DFT results

DFT-r2SCAN gives LaAuGa in C2/m, No. 12 a states at the Fermi level of 0.54 per eV per atom. DFT-r2SCAN predicts that RhPdCuZn in F-43m, No. 216 has a states at the Fermi level of 0.86 per eV per atom. DFT-r2SCAN predicts that Cu<sub>5</sub>AgAl<sub>6</sub> in P2/m, No. 10 has a states at the Fermi level of 0.23 per eV per atom. DFT-r2SCAN gives Sr<sub>3</sub>Cu<sub>4</sub>Zn<sub>2</sub> in C2/m, No. 12 a states at the Fermi level of 0.56 per eV per atom. DFT-r2SCAN gives V<sub>3</sub>Ru<sub>4</sub>Ga in Pmmm, No. 47 a states at the Fermi level of 0.82 per eV per atom. DFT-r2SCAN predicts that Sc<sub>2</sub>Ni<sub>6</sub>Si in P-3m1, No. 164 has a states at the Fermi level of 0.48 per eV per atom. DFT-r2SCAN predicts that Ti2Co in Cmcm has a states at the Fermi level of 0.81 per eV per atom. DFT-r2SCAN predicts that Mg<sub>16</sub>Al<sub>12</sub>Sb in Cm, No. 8 has a states at the Fermi level of 0.35 per eV per atom. DFT-r2SCAN gives SrNi4P2 in R-3m a states at the Fermi level of 0.55 per eV per atom. DFT-r2SCAN predicts that CaMg<sub>8</sub>Ag<sub>4</sub> in I4/mmm, No. 139 has a states at the Fermi level of 0.42 per eV per atom. DFT-r2SCAN gives Sr<sub>2</sub>ZnAl<sub>4</sub>Si<sub>3</sub> in P-4m2, No. 115 a states at the Fermi level of 0.24 per eV per atom. DFT-r2SCAN gives FePd2Pt6 in P42/mnm a states at the Fermi level of 0.84 per eV per atom. DFT-r2SCAN predicts that YFeSi in Pnma, No. 62 has a states at the Fermi level of 0.39 per eV per atom. DFT-r2SCAN predicts that kappa-phase Hf<sub>9</sub>Mo<sub>4</sub>B has a states at the Fermi level of 0.57 per eV per atom. r²SCAN+U gives BiWO<sub>4</sub> in Cmcm, No. 63 a states at the Fermi level of 0.082 per eV per atom. DFT-r2SCAN gives Ti<sub>5</sub>Si<sub>3</sub> in I4/mcm, No. 140 a states at the Fermi level of 0.68 per eV per atom.